CaLiP in Pnma, No. 62 by r2SCAN -> CBM effective mass 0.60 m_0
PmNdK$_2$Te$_4$ in P2/m, No. 10 by r2SCAN+rVV10 -> CBM effective mass 0.49 m_0
C$_{14}$H$_{24}$Ge$_2$ in C2/m, No. 12 by r2SCAN+D3(BJ) (remark: doubtful: two programs disagree under rVV10) -> CBM effective mass 2.30 m_0
AuCsS$_3$ in C2/c, No. 15 by HSEsol (remark: doubtful) -> CBM effective mass 0.86 m_0
lead germanate (Pb$_5$Ge$_3$O$_{11}$) in P-6, No. 174 by r2SCAN -> CBM effective mass 6.20 m_0
ordered GeS$_{0.25}$Se$_{0.25}$Te$_{0.5}$ in R3m, No. 160 by r2SCAN -> CBM effective mass 0.25 m_0
BeHgS$_2$ in Pmn2$_1$, No. 31 by r2SCAN -> CBM effective mass 0.27 m_0
Ag2VO3F in P21/c by r2SCAN -> CBM effective mass 8.30 m_0
ordered SnTe$_{0.5}$Se$_{0.5}$ in Pmc2$_1$, No. 26 by r2SCAN+rVV10 -> CBM effective mass 0.20 m_0
ordered Mg$_{0.25}$Cd$_{0.75}$CO$_3$ in R-3, No. 148 by r2SCAN -> CBM effective mass 0.69 m_0
B$_3$N$_3$H$_3$F$_3$ in R-3c, No. 167 by r2SCAN+rVV10 -> CBM effective mass 0.58 m_0
Cu$_3$LiCs$_2$F$_{12}$ in R-3m, No. 166 by r2SCAN -> CBM effective mass 16.00 m_0
2H-tungsten diselenide by r2SCAN+rVV10 -> CBM effective mass 0.49 m_0
Ba$_2$Sb$_2$S$_5$ in P2$_1$/c, No. 14 by PBEsol -> CBM effective mass 0.53 m_0
CsBrF2 in R-3m, on the lattice of CsClF2 by PBEsol -> CBM effective mass 1.21 m_0
ordered GeS$_{0.5}$Se$_{0.25}$Te$_{0.25}$ in P4mm, No. 99 by r2SCAN -> CBM effective mass 0.22 m_0
CoAgRbBr$_5$ in C2/c, No. 15 by r2SCAN+U+rVV10 -> CBM effective mass 1.10 m_0
SnSc$_2$S$_4$ in Cmcm, No. 63 by PBEsol -> CBM effective mass 0.54 m_0
Au3N in Pm-3m by HSE06 -> CBM effective mass 0.34 m_0
OsAcRa$_2$O$_6$ in Fm-3m, No. 225 by r2SCAN -> CBM effective mass 0.92 m_0
FeGa$_2$BiO$_6$ in R3, No. 146 by r2SCAN (remark: not the ground state) -> CBM effective mass 3.79 m_0
MoInCaF₆ in P3̄1c by r2SCAN+U -> CBM effective mass 1.00 m_0
ordered AlAs$_{0.8}$Sb$_{0.2}$ in I-4m2, No. 119 by rSCAN -> CBM effective mass 0.35 m_0
C$_2$H$_5$NS in P2$_1$/c, No. 14 by r2SCAN+rVV10 -> CBM effective mass 1.50 m_0
cesium tetrafluoroantimonate(III) (CsSbF$_4$) in C2, No. 5 by mTASK -> CBM effective mass 1.49 m_0
NaTl2TmF6 in C2/m by r2SCAN -> CBM effective mass 0.49 m_0
Ge2BiNbO6 in R3 by HLE17 -> CBM effective mass 3.40 m_0
CaPb$_2$B$_6$O$_{12}$ in R-3, No. 148, -2.25% biaxial strain in the (0001) plane, other dimensions held by rev-vdW-DF2 -> CBM effective mass 2.02 m_0
HoLa$_2$Na$_3$Se$_6$ in C2/m, No. 12 by r2SCAN+rVV10 -> CBM effective mass 0.59 m_0
ordered Ga$_{0.625}$Al$_{0.375}$As in R3m, No. 160, -1% uniaxial strain along [11-20] by PBEsol -> CBM effective mass 0.05 m_0
BiCsSeS in R3m, No. 160 by r2SCAN+rVV10 -> CBM effective mass 0.24 m_0
potassium dihydrogen phosphate (KH$_2$PO$_4$) in I-42d, No. 122 by r2SCAN -> CBM effective mass 0.52 m_0